Formula	Space group	Functional	Bulk modulus [GPa]
Al$_2$Bi$_2$SrO$_7$	R32, No. 155	DFT-r2SCAN	61
Au4Al3	Im-3m	DFT-PBEsol	131